r2SCAN gives Hf6MnSn2 in P-62m an absolute local spin moment on Mn including SOC of 2.61 Bohr magnetons and a net μ_spin (SOC) of 2.65 μB per formula unit. r2SCAN predicts that CoCuSn4 in C2/c has an absolute local spin moment on Co including SOC of 0.61 Bohr magnetons. r²SCAN+rVV10 predicts that MnSbSe2 in P21/m has an absolute local spin moment on Mn including SOC of 3.79 Bohr magnetons. r²SCAN+rVV10 predicts that Cs3CeNp3S8 in R-3m has an absolute local spin moment on Ce including SOC of 0.71 Bohr magnetons, an absolute local spin moment on Np including SOC of 3.34 Bohr magnetons and a net μ_spin (SOC) of 11.60 μB per formula unit. r²SCAN+U gives FrCoAlF6 in Imma an absolute local spin moment on Co including SOC of 2.63 Bohr magnetons. r²SCAN+U predicts that LiAc3Mn2O9 in P-3m1 has an absolute local spin moment on Mn including SOC of 2.51 Bohr magnetons. r²SCAN+rVV10 predicts that USe2Br in Cmcm has an absolute local spin moment on U including SOC of 1.35 Bohr magnetons and an absolute local spin moment on Se including SOC of 0.15 Bohr magnetons. r²SCAN+U gives NpO2(SO4) in P21/c an absolute local spin moment on Np including SOC of 0.70 Bohr magnetons and a net μ_spin (SOC) of 0.91 μB per formula unit. r2SCAN predicts that K4ReO5 in I4 has an absolute local spin moment on Re including SOC of 0.33 Bohr magnetons and a net μ_spin (SOC) of 0.96 μB per formula unit. r2SCAN predicts that TiTaPt2 in Cmmm has an absolute local spin moment on Ti including SOC of 0.61 Bohr magnetons. r²SCAN+rVV10 gives MgCr2Te4 in Fd-3m an absolute local spin moment on Cr including SOC of 3.17 Bohr magnetons and a net μ_spin (SOC) of 6.02 μB per formula unit. r2SCAN predicts that Rb4IrF10 in I4/m has an absolute local spin moment on Ir including SOC of 0.26 Bohr magnetons and a net μ_spin (SOC) of 0.99 μB per formula unit. r2SCAN gives EuGaSnH in P3m1 an absolute local spin moment on Eu including SOC of 6.70 Bohr magnetons and a net μ_spin (SOC) of 6.98 μB per formula unit. r²SCAN+rVV10 gives Cs3Pu2ZrTe6 in C2/m an absolute local spin moment on Pu including SOC of 4.91 Bohr magnetons and an absolute local spin moment on Zr including SOC of 0.34 Bohr magnetons. r²SCAN+U gives MnIn2HfO6 in R3 an absolute local spin moment on Mn including SOC of 4.21 Bohr magnetons. r2SCAN gives YTa2Fe9 in R-3m an absolute local spin moment on Y including SOC of 0.28 Bohr magnetons, an absolute local spin moment on Ta including SOC of 0.67 Bohr magnetons and a net μ_spin (SOC) of 18.45 μB per formula unit.